Calculated properties

At the r2SCAN with HSE06 band edges level, a sodium-on-arsenic antisite defect (Na_{As}) in Na3AsS3 (trisodium trithioarsenite) (space group P213) shows a transition level above valence band (+2/0) of 1.04 eV, a transition level below conduction band (+2/0) of 2.39 eV, a transition level above valence band (-1/-2) of 2.04 eV and a transition level below conduction band (-1/-2) of 1.39 eV. At the MS-B86bl level, Sn2Te3 (space group R-3m) (under biaxial strain of +3% in the (0001) plane, other dimensions fixed) shows a calculated band gap of 0.00 eV. At the DFT-PBEsol level, Ca5SrS2Se4 (space group C2/m) shows a formation energy of -2.10 eV per atom. According to DFT-PBEsol, Al7P2AsSb4 (space group R3m) (remark: doubtful: the gap is so narrow that the bands may be inverted) has a mean electron effective mass of 0.13 electron masses. At the DFT-HSE06 level, nitrogen replacing oxygen adjacent to interstitial lithium (N_{O}–Li_{i}) in monoclinic hafnium(IV) oxide (space group P21/c) shows a metastable transition level above valence band (0/-1) of 5.65 eV and a metastable transition level below conduction band (0/-1) of 0.04 eV. At the DFT-HSE06 level, gallium replacing silicon (Ga_{Si}) in amorphous Hf0.1818Si0.1818N0.1818O0.4545 (averaged over sites) (remark: this method failed its lab check in oxides; a learned potential made the glass; only 1 of 6 sites gave a value) shows an effective correlation energy U (charge -2) of -0.99 eV. According to r2SCAN+U and HSE06, Fe3MnO5 (space group Cmcm) has a static dielectric constant of 24.1. At the r2SCAN+rVV10 with HSE06 band edges level, a film of trigonal SrZn2As2(0001) on orthorhombic BiF3(100) shows a valence offset (film less substrate) of 4.33 eV. At the TASK level, Rb3SeO4F (space group P-43m) shows a mean electron effective mass of 1.09 electron masses. According to DFT-r2SCAN, SrSiO3 (strontium metasilicate) (space group P212121) has a mean Bader basin volume (Sr) of 17.6 Å³, a mean Bader basin volume (Si) of 2.8 Å³ and a mean Bader basin volume (O) of 16.9 Å³. According to r2SCAN + spin-orbit coupling, holes in Sn3PbTe4 (space group Cmmm) (remark: The undoped crystal's own electrons and holes change the coefficient by 10 μV/K or more up to 10¹⁸ per cm³ at 300 K, up to 10¹⁹ at 600 K and up to 10²⁰ at 900 K, and the second set's often at heavier doping and lower temperature too. Those values hang on the gap, and on giving electrons and holes the same relaxation time. r2SCAN usually makes a gap too narrow. HSE06 gives these bands a gap of 0.05 eV) has a Seebeck coefficient at 900 K (doping 1e+18 per cm³) of 72 μV/K, a Seebeck coefficient at 900 K (doping 1e+19 per cm³) of 112 μV/K, a Seebeck coefficient at 900 K (doping 1e+20 per cm³) of 210 μV/K and a Seebeck coefficient at 900 K (doping 1e+21 per cm³) of 93 μV/K. At the DFT-r2SCAN level, CrW4Ti (space group C2/m) shows a plasma frequency of 5.16 eV, a rms Fermi velocity of 5.47 ×10⁵ m/s, a resistivity times mean free path of 11.0 ×10⁻¹⁶ Ω m², a lowest plasma frequency of 4.95 eV, a highest plasma frequency of 5.37 eV and a resistivity times mean free path along best axis of 10.1 ×10⁻¹⁶ Ω m². According to HSE12s, In3P2As (space group Imm2) has a calculated smallest direct gap of 1.063 eV. According to DFT-r2SCAN, V2Co9Ni (space group P4/mmm) has an interband ε2 (0.5 eV) of 78, an interband ε2 (0.75 eV) of 60, an interband ε2 (1 eV) of 56, an interband ε2 (1.25 eV) of 54, an interband ε2 (1.5 eV) of 57 and an interband ε2 (2 eV) of 32. According to DFT-r2SCAN, Sr2Ta2O7 (strontium pyrotantalate) (space group Cmcm) (pressurized to 5 GPa) has a longest distance from O to its first shell of neighbours of 2.132 Å and a change in volume of -3.553 %. At the r2SCAN+rVV10 level, orthorhombic silicon diarsenide shows a bulk modulus of 26 GPa. At the DFT-r2SCAN level, Sc2Cd2C (space group R-3m) shows an interband ε2 (3 eV) of 8.3 and an interband ε2 (5 eV) of 5.4. At the DFT-HSE06 level, ZnSe (zinc monoselenide) (space group P63mc) shows a calculated band gap of 2.34 eV. When ZnSe (F-43m) is measured, the band gap is 2.6 eV (300 K). According to r2SCAN+rVV10 with HSE06 band edges, I-42d CuGaSe2(101) on Fm-3m PbF2(110) has a valence offset (film less substrate) of 3.07 eV and a conduction offset (film less substrate) of -0.993 eV. At the r2SCAN+rVV10 level, Na2YUTe4 (space group P2/m) shows an energy above hull of 4 meV/atom, a cohesive energy of 4.19 eV/atom and a density of 5.72 g/cm³. At the PBE+U level, NiO (nickelous oxide) (space group Fm-3m) shows a formation energy of -1.18 eV per atom. Experiment gives it a formation enthalpy of -244 kJ/mol, or -1.26 eV/atom (298 K). According to r2SCAN+U+rVV10 shifted to the HSE06 gap, CrNaBr4 (space group C2/m) has a refractive index at long wavelengths of 2.01, an electronic permittivity of 4.04, a refractive index at 589 nm of 2.12, a birefringence at long wavelengths of 0.079, a birefringence at 589 nm of 0.088 and an onset of direct absorption at 1 per μm of 2.87 eV. At the DFT-r2SCAN level, Fe3MnN4 (space group Pc) (remark: doubtful: the average over energy may be far from the value at the Fermi level itself, and can even change the other way) shows a density of states within about 0.4 eV of the Fermi level of 0.684 states/eV per atom. At the DFT-r2SCAN level, PtCo2GeSi2 (space group P4/mmm) shows a formation energy of -0.05 eV per atom. At the DFT-r2SCAN level, Zn3CoSc4 (space group Im-3m) shows a largest atomic moment of 1.61 μB, a magnetisation of 0.00 T, a size of the spin polarisation at Fermi level of 0.00 % and a lead of parallel spins over the best other order of -67 meV per magnetic atom. According to r2SCAN with hybrid band edges, the amorphous Ba0.6Si0.4O1.02N0.25/4H-SiC insulator-semiconductor interface (remark: a learned potential made the glass) has a hole barrier of 0.525 eV. According to DFT (LDA), Hg2SbI2 (space group P-1) has a formation energy of -0.40 eV per atom. At the DFT-PBEsol level, Re substituting for Sc in wolframite-type ScTaO4 (space group P2/c) (1 in 4) shows a net spin moment of the cell of 2 μB. At the DFT-r2SCAN level, Si3GeSn2 (space group P3m1) ((0001)-plane biaxial strain: -1%) shows a volume of 24.6 Å³ per atom. According to DFT-HSE06, a neutral vacant scandium site (Va_{Sc}) in Au4VSc (space group P4/mmm) (cell size N_atoms = 24) has a density of states within about 0.4 eV of the Fermi level of 0.335 states/eV per atom, a spin polarisation near the Fermi level of -4.47 %, a net spin moment of the cell of 10.57 μB and a largest spin moment on one atom of 2.524 μB. At the PET-OMAD-S (machine-learned potential) level, Mg2Y2LuIn (space group P-3m1) (-1.5% biaxial strain in the (0001) plane) shows an energy relative to the unstrained cell of 4.610 meV/atom and a mean in-plane stress, positive in tension of -1.981 GPa. At the DFT-r2SCAN level, ZnAg5Sc6 (space group Cmmm) shows a mean Bader basin volume (Sc) of 12.2 Å³, a mean Bader basin volume (Ag) of 27.7 Å³ and a mean Bader basin volume (Zn) of 24.7 Å³.